First-principles data

## IrSi3P2 in P1, 193Ir Mössbauer spectrum
r²SCAN results
mean isomer shift δ with respect to metallic iridium: 0.09 mm/s

## Ti4WIr3 in I4/mmm, 193Ir Mössbauer spectrum
r²SCAN results
mean isomer shift δ with respect to metallic iridium: 1.37 mm/s

## tetragonal V₂Ir₃Ga in P4/mmm, 193Ir Mössbauer spectrum
r²SCAN results
mean isomer shift δ with respect to metallic iridium: 0.71 mm/s

## rhombohedral La₃Ir₈In in R3m, 193Ir Mössbauer spectrum
r²SCAN results
mean isomer shift δ with respect to metallic iridium: 0.87 mm/s

## tetragonal Sr₂Ir₄SnAs₃ in P4̄m2, 193Ir Mössbauer spectrum
r²SCAN results
mean isomer shift δ with respect to metallic iridium: -0.50 mm/s

## Sr2Ir3CuSn4 in P-4m2, 193Ir Mössbauer spectrum
r²SCAN results
mean isomer shift δ with respect to metallic iridium: 0.19 mm/s

## tetragonal Ti₂MnIr₂ZnAl₂ in P4̄m2, 193Ir Mössbauer spectrum
r²SCAN results
mean isomer shift δ with respect to metallic iridium: 1.15 mm/s

## monoclinic MgV₂Ir₃Sb₃ in Cc, 193Ir Mössbauer spectrum
r²SCAN results
mean isomer shift δ with respect to metallic iridium: 0.51 mm/s

## Sc6Fe2Ir in Immm, 193Ir Mössbauer spectrum
r²SCAN results
mean isomer shift δ with respect to metallic iridium: 1.87 mm/s

## rhombohedral SrLa₃Ir₈ in R3m, 193Ir Mössbauer spectrum
r²SCAN results
mean isomer shift δ with respect to metallic iridium: 1.09 mm/s

## orthorhombic LaIr₃Si₂ in Imma, 193Ir Mössbauer spectrum
r²SCAN results
mean isomer shift δ with respect to metallic iridium: -0.28 mm/s